Calculated properties

With HSE06+D3, we obtain for α-carbon monoxide (space group P213, No. 198) (at 1.5 GPa) a lowest zone-centre optic mode frequency (negative when imaginary) of 52.95 cm⁻¹.
With r²SCAN, we obtain for zinc at the gallium position paired with zinc at the gallium position (Zn_Ga–Zn_Ga) in CuAu-I ordered In0.5Ga0.5As (space group P-4m2, No. 115) (modeled as an ordered alloy) a lowest energy found at a separation of 5.87 Å relative to the nearest-neighbor pair (charge state -2) of -0.09 eV and a lowest energy found at a separation of 5.92 Å relative to the nearest-neighbor pair (charge state -2) of -0.11 eV.
Calculations on monoclinic MgCrSnCl6 (space group Cc, No. 9) with r²SCAN+U+rVV10 yield an E_VBM − E_VBM(opposite spin) of 1.21 eV and an energy of the other spin channel's band edge above the conduction band minimum of 1.13 eV.
With r²SCAN, we obtain for orthorhombic Nb12InSn3 (space group Pmmm, No. 47) an electric field gradient Vzz at In of 0.51 ×10²¹ V/m², a quadrupole asymmetry parameter for indium of 0.84, an In NQCC (absolute value) of 9.45 MHz and a frequency of the uppermost In NQR line of 1.48 MHz.
With r²SCAN, we obtain for monoclinic AgZnAsS3 (space group Cc, No. 9) (remark: signs depend on the cell's orientation) an electronic contribution to the electro-optic coefficient r33 of 1.81 pm/V, an electronic contribution to the electro-optic coefficient r42 of 0.21 pm/V, an electronic contribution to the electro-optic coefficient r31 of -0.28 pm/V, an electronic contribution to the electro-optic coefficient r11 of -1.45 pm/V, an electronic contribution to the electro-optic coefficient r62 of 1.64 pm/V and an electronic contribution to the electro-optic coefficient r21 of 1.60 pm/V.
With r²SCAN, we obtain for tetragonal La2Ir4ZnGa3 (space group P-4m2, No. 115) an ε2^inter(3 eV) of 16 and an ε2^inter(5 eV) of 7.0.
Calculations on Ta4Co2N (space group Fd-3m) with r²SCAN yield a mean onsite force constant of the tantalum atoms of 249 N/m, a mean onsite force constant of the cobalt atoms of 138 N/m and a mean onsite force constant of the nitrogen atoms of 257 N/m.
With r²SCAN, we obtain for rhombohedral Sc3Zr3TaN8 (space group R-3m, No. 166) a formation energy of -1.90 eV atom⁻¹.
With r²SCAN shifted to the HSE06 gap, we obtain for hexagonal MnV4S8 (space group P63/mmc, No. 194) an ordinary index no at 589 nm (E ⊥ c) of 3.91 and a real part of the refractive index for E ∥ c at 589 nm of 3.59.
With r²SCAN+rVV10 with HSE06 band edges, we obtain for LaSF(001) deposited on V2Se9(110) a valence band lineup (film measured from the substrate) of -0.93 eV and a conduction band lineup (film measured from the substrate) of -0.11 eV.
Calculations on tetragonal ScPd6Sb (space group P4/mmm, No. 123) with SevenNet-l3i5 (machine-learned potential) (remark: without LO-TO splitting) yield an ω_max(Γ) of 222 cm⁻¹.
With r²SCAN with HSE06 band edges, we obtain for tungsten at the antimony position (W_Sb) in trigonal LaPdSbO6 (space group P312, No. 149) a free-to-bound emission linewidth at 300 K (hole capture in charge state 0) of 0.66 eV.
With r²SCAN, we obtain for orthorhombic BaMnO2Se (space group Cmcm, No. 63) a mean onsite force constant of the barium atoms of 81 N/m, a mean onsite force constant of the manganese atoms of 375 N/m, a mean onsite force constant of the oxygen atoms of 192 N/m and a mean onsite force constant of the selenium atoms of 91 N/m.
With r²SCAN shifted to the HSE06 gap, we obtain for LiCu(SO4)(OH) (space group P21/m) an E_onset (direct absorption, α = 1/μm) of 4.51 eV, a calculated E_onset − Eg of 0.40 eV, an E_onset (direct absorption, α = 10/μm) of 5.21 eV, a linear absorption coefficient (direct transitions, 589 nm) of 0.00 per μm and an ideal PCE at 0.5 μm absorber thickness (direct transitions only) of 0.0 %.
Calculations on orthorhombic Sr2Ag3In2 (space group Cmcm, No. 63) with r²SCAN yield a real part ε1 of the complex permittivity for 633 nm light of -3.8 and a dielectric loss factor ε″ at 633 nm wavelength of 17.
With HSE06, we obtain for Zn4MnOS4 (space group Cm) a calculated bandgap energy of 2.60 eV.